First-principles data

orthorhombic Ag3 Au1 Ga1 In3 (space group Amm2, orthorhombic) was studied in AM05, where its unit cell volume equals 307.2 Å³, its number of atoms in the cell equals 16 and its volume per atom equals 19.20 Å³.
cubic Al1 Cl6 Cs2 Na1 (space group Fm-3m, cubic) was studied in rev-vdW-DF2, where its cell volume V (Z = 4) equals 1089 Å³ and its volume per atom equals 27.23 Å³.
monoclinic Ag1 Au1 Ca1 S4 Si1 (space group C2, monoclinic) was studied in DFT (PBEsol), where its unit cell volume (Z = 2) equals 340.5 Å³ and its volume per atom equals 21.28 Å³.
Within DFT (PBEsol), CdPbSSe (space group P-6m2) is found to have a unit cell volume (Z = 2) of 193.1 Å³.
Within BLYP, Ir2Pt3PdSi3 (space group Amm2) is found to have a volume of the conventional unit cell of 284.0 Å³, a number of formula units Z of 2 and a volume per atom of 15.78 Å³.
rhombohedral Ba2 Bi1 Br1 (space group R-3m, rhombohedral) was studied in HSE06 hybrid DFT, where its unit cell volume (hexagonal axes, Z = 3) equals 526.6 Å³ and its volume per atom equals 43.88 Å³.
orthorhombic O7 Pb2 Sb2 (space group Imma, orthorhombic) was studied in r2SCAN meta-GGA, where its unit cell volume equals 615.3 Å³ and its number of atoms in the cell equals 44.
Within vdW-DF2, trigonal Al2 Ga4 P1 Sb5 (space group P3m1, trigonal) is found to have a unit cell volume (Z = 1) of 369.5 Å³.
Within DFT (PBEsol), monoclinic As1 In3 S3 (space group Cm, monoclinic) is found to have a volume of the unit cell (Z = 2) of 385.1 Å³ and a volume per atom of 27.51 Å³.
Within PET-OMat-S (machine-learned potential), orthorhombic Ca1 Cu1 La1 Ni1 (space group Amm2, orthorhombic) is found to have a cell volume V of 186.3 Å³ and a number of formula units Z of 2.
rhombohedral In2 Se6 Zn3 (space group R3, rhombohedral) was studied in r2SCAN meta-GGA, where its unit-cell volume (hexagonal axes) equals 848.6 Å³ and its number of formula units Z equals 3.
bcc Ag was studied in PBE+D3(BJ), where its volume of the conventional unit cell (2 atoms) equals 33.96 Å³.
Within r2SCAN+U+rVV10, cubic Cl6 Cs2 Sr1 V1 (space group Fm-3m, cubic) is found to have a unit cell volume (Z = 4) of 1192 Å³.
t-Se was studied in r2SCAN+D3(BJ), where its conventional cell volume (3 atoms) equals 81.04 Å³.
Within PET-MAD-S 1.6 (machine-learned potential), LaNi2Ge2 (space group I4/mmm) is found to have a unit cell volume of 171.2 Å³, a number of atoms in the cell of 10 and a volume per atom of 17.12 Å³.
Within r2SCAN+D3(BJ), SnGeAs2Se2 (space group Pnna) is found to have a conventional cell volume of 664.6 Å³ and a number of formula units Z of 4.
orthorhombic Ba1 I3 K1 (space group Cmcm, orthorhombic) was studied in PET-OMat-S (machine-learned potential), where its unit cell volume equals 1005 Å³ and its number of atoms in the cell equals 20.
Within HSE06 hybrid DFT, tetragonal Ge1 Hf2 Si1 Ta2 (space group P4mm, tetragonal) is found to have a volume of the conventional unit cell of 106.1 Å³, a number of formula units Z of 1 and a volume per atom of 17.68 Å³.
hexagonal B2 Rh3 Tm1 (space group P6/mmm, hexagonal) was studied in r2SCAN meta-GGA, where its unit cell volume equals 77.46 Å³ and its number of atoms in the cell equals 6.
Within r2SCAN meta-GGA, cubic Ag1 Mg1 P1 (space group F-43m, cubic) is found to have a cell volume (12 atoms) of 227.3 Å³.
tetragonal Br1 F4 Rb1 (space group I4/mcm, tetragonal) was studied in r2SCAN meta-GGA, where its cell volume V (24 atoms) equals 469.9 Å³.
Within MACE-MPA-0 (machine-learned potential), orthorhombic Cr3 Mn2 Ru1 V2 (space group Pmmm, orthorhombic) is found to have a unit cell volume (Z = 1) of 100.6 Å³ and a volume per atom of 12.58 Å³.
Within DFT (PBEsol), Ga3AlP3As (space group R3m) is found to have a unit cell volume (hexagonal axes) of 498.8 Å³ and a number of formula units Z of 3.
Within HSE12s, SrIn (space group Pm-3m) is found to have a volume of the conventional unit cell (2 atoms) of 67.44 Å³.